* PtSi2 in Pnnm: r2SCAN meta-GGA shear elastic modulus 79 GPa, Young's modulus 203 GPa
* Dy3CuO in Cmcm: r2SCAN meta-GGA (remark: 4f moments left out) net spin moment 0.00 Bohr magnetons per atom
* K2AcRu2O7 in I4/mmm: r2SCAN meta-GGA volume 14.0 Å³/atom
* Ba2BiTcO6 in I4/m: r2SCAN meta-GGA enthalpy of formation -2.18 eV/atom
* Ba2LaF7 in P2_1/c: r2SCAN meta-GGA mean Ba Bader volume 22.7 Å3, mean La Bader volume 18.0 Å3, mean F Bader volume 14.4 Å3
* Ta3RuRh2 in Imma: r2SCAN meta-GGA enthalpy of formation -0.43 eV/atom
* BaSi2As2 in P4_2mc: r²SCAN+rVV10 arsenic electric field gradient (Vzz) -17.2 ×10²¹ V/m², EFG asymmetry (As) 0.73, As quadrupolar coupling constant CQ (absolute value) 129 MHz, maximum arsenic nuclear quadrupole resonance (NQR) frequency 70.0 MHz
* YSbSe3 in R3m: rev-vdW-DF2 interlayer sliding barrier 2.76 meV Å⁻²
* LaYAl2 in Amm2: LAK volume 28.5 Å³/atom
* C12H12Br4N2O4 in C2/c: r²SCAN+rVV10 nearest-neighbour bond length d(C–H) 1.09 Å, nearest-neighbour bond length d(C–O) 1.22 Å, first-neighbor distance r(C–C) 1.33 Å, nearest-neighbour bond length d(C–N) 1.35 Å, nearest-neighbour bond length d(C–Br) 1.89 Å
* P63/mmc V2AlC(0001) on P4/nmm NdOBr(001): r²SCAN+rVV10 (remark: this method failed a lab check: work of separation) work of separation (WoS) 0.84 J/m²
* Co4Ir5 in Immm: r2SCAN meta-GGA shear elastic modulus 137 GPa, Young's modulus 354 GPa, lateral contraction ratio ν 0.29, density 17.2 g/cm³, bulk modulus under hydrostatic loading 282 GPa, elastic anisotropy (universal index) 1.2
* Tm3Rh2Ge2 in Pbcm: r2SCAN meta-GGA density 10.38 g/cm³, formation energy ΔEcp relative to the most competing phases 19 meV atom⁻¹, Fermi-level density of states 0.55 per eV per atom
* Sr2AuGa4Al3 in P-4m2: r2SCAN meta-GGA nearest-neighbour bond length d(Ga–Al) 2.57 Å, nearest-neighbour bond length d(Au–Ga) 2.65 Å, nearest-neighbour bond length d(Sr–Ga) 3.35 Å
* Ti6Ga5Al in C2/m: r2SCAN meta-GGA mean imaginary dielectric constant ε₂ due to interband transitions at wavelengths of 800 to 2500 nm 21
* ε-Cu3Sb: r2SCAN meta-GGA unscreened free-carrier plasma energy ħω_p 4.85 eV, smallest principal Drude plasma energy ħω_p 4.41 eV, lowest plasmon energy 15.15 eV, plasmonic quality factor −ε1/ε2 at 633 nm 0.16, absorptance averaged over the solar spectrum in the opaque limit 35 %, luminous transmittance of a 10 nm thick film 15 %
* CoCu4 in P4_2/m: PBEsol+DMFT largest persistent d-electron local moment in the paramagnet 0.992 μB, max. d-shell μ_inst 1.601 μB, mass enhancement m*/m 2.473
* Pt4Mg3In5 in P-43m: r2SCAN meta-GGA (remark: without LO-TO splitting) highest optical phonon frequency at Γ 239 1/cm
* BaScIn in P4/nmm: r2SCAN meta-GGA barium electric field gradient (Vzz) 1.63 ×10²¹ V/m², EFG asymmetry (Ba) 0.00, Ba quadrupolar coupling constant CQ (absolute value) 9.28 MHz, maximum barium nuclear quadrupole resonance (NQR) frequency 4.64 MHz, scandium electric field gradient (Vzz) 2.30 ×10²¹ V/m², EFG asymmetry (Sc) 0.00
* SnS in P6_3/mmc: r²SCAN-L DOS near EF (about ±0.2 eV) 0.132 states/eV per atom
* Pb2B2O5 in P1, Pb_i: r²SCAN with HSE06 band edges (remark: further charges may be stable) E_ZPL (hole capture, initial charge +1) 2.17 eV, dFC (hole capture, initial charge state +1) 0.59 eV, mean phonon energy of the q → q + 1 hole-capture transition with q = +1 52 meV, classical NMP hole-capture barrier (initial charge state +1) 1.07 eV, PL band maximum ħω_max for radiative capture of a VBM hole in charge state +1 1.58 eV, full width at half maximum of the emission band at room temperature for hole capture at charge +1 0.47 eV
* BaMg2As2(0001) on a BaF2(111) substrate, lattice match 2: r²SCAN+rVV10 work of separation (WoS) 0.666 J/m², shortest film–substrate distance 1.89 Å, interfacial dipole 0.872 eV
* Zn2Sn2BiAsSb2 in P1, uniaxially strained by -1.2% along [001]: DFT (PBEsol) length of lattice vector a 6.198 Å, cell length b 6.247 Å, unit-cell parameter c 7.541 Å, density 6.200 g/cm³, average nearest-neighbour interatomic distance 2.573 Å, minimum first-shell distance around Sn 2.655 Å
* FeAl3Si2 in Pbcn, dilute B solute on Si's site: r2SCAN meta-GGA (remark: with a chemical potential of 0.0 eV for the replaced atom) solution enthalpy referenced to the pure solute element 1.47 eV
* BaSnSi3O9 in P-6c2, v_O, Wyck. 6k, x/a = 0.42, y/b = 0.28, z/c = 0.25: r²SCAN with HSE06 band edges (remark: further charges may be stable) (+2/0) level relative to the valence band maximum 2.57 eV, (+2/0) level's depth below the conduction band minimum 3.23 eV
* Tl2BaWF8 in P-1: r²SCAN+U shifted to the HSE06 gap principal refractive index at 589 nm (40° from b) 1.74, n (λ = 589 nm, E nearly ⊥ ab) 1.80, 589 nm refractive index along an indicatrix axis inclined at 45° to a 1.84
* CS2 in P4_2/mnm, 6 GPa: G0W0+BSE EB of the lowest-lying direct exciton 0.783 eV, lowest dipole-allowed exciton energy 3.251 eV, refractive index n at 589 nm with electron-hole interaction 2.398
* LiMnO(AsO4) in P-1: r²SCAN+U vib. free energy (50 K) 78 meV atom⁻¹, vib. free energy (100 K) 78 meV atom⁻¹, vib. free energy (200 K) 71 meV atom⁻¹, vib. free energy (298 K) 58 meV atom⁻¹, vib. free energy (600 K) -15 meV atom⁻¹, vib. free energy (1000 K) -165 meV atom⁻¹
* KCrO3(IO3) in P21/c: r²SCAN+rVV10 n(O 2p) per atom summed over filled states 4.8, mean energy of the filled oxygen 2p states measured from the valence band edge -1.98 eV
* V3As2O9 in P4bm, T = 300 K: r²SCAN+U+rVV10 phonon frequency at 50% of cumulative κ_lat (grain size 100 nm) 72 1/cm, phonon frequency at 90% of cumulative κ_lat (grain size 100 nm) 288 1/cm
* Ca4Mg in P-42_1c, (110) surface plane, slab thickness = 14.9 Å: HSE06 hybrid DFT calculated electronic band gap 0.00 eV
* Cs2Ag2NpSe4 in C2/m: HSE06 hybrid DFT calculated Eg (direct) 1.57 eV